Calculated properties

| crystal | space group | method | remark | result |
|---|---|---|---|---|
| Sc6AlGaO | P42/mmc | r2SCAN | - | unit cell volume 339.2 Å³; number of formula units Z 2 |
| Ba6GaBiO2 | P4/mmm | PBE | - | volume of the unit cell (Z = 1) 327.8 Å³ |
| Sc2RuRh5C | I4mm | r2SCAN+rVV10 | - | unit-cell volume 247.9 Å³; number of formula units Z 2; volume per atom 13.77 Å³ |
| GeSbTe3 | No. 7 | HSE06 | - | unit cell volume (20 atoms) 763.4 Å³; volume per atom 38.17 Å³ |
| Zn2Mg3S4Se | No. 160 | r2SCAN | - | volume of the unit cell (hexagonal axes) 659.1 Å³; number of atoms in the cell 30; volume per atom 21.97 Å³ |
| TaNbSb2 | No. 44 | PET-OMat-S (machine-learned potential) | - | cell volume V 172.4 Å³; number of formula units Z 2; volume per atom 21.55 Å³ |
| cubic perovskite RbFeF3 | - | PET-OMat-S+D3(BJ) (machine-learned potential) | not the ground state | volume of the unit cell (Z = 1) 74.84 Å³ |
| Cd2YBiO6 | R3 | vdW-DF3-opt2 | - | unit cell volume (hexagonal axes) 423.0 Å³; number of formula units Z 3 |
| Pt2Te3 | No. 148 | r2SCAN | - | conventional cell volume (hexagonal axes, Z = 6) 752.1 Å³ |
| sodium monoxide | No. 164 | PBEsol | - | cell volume V 56.14 Å³; number of atoms in the cell 3 |
| GeBi2Po2Te2 | No. 166 | r2SCAN+D4 | - | volume of the conventional unit cell (hexagonal axes, 21 atoms) 712.5 Å³ |
| ZrTe | I41md | r2SCAN+rVV10 | - | volume of the unit cell (8 atoms) 192.4 Å³ |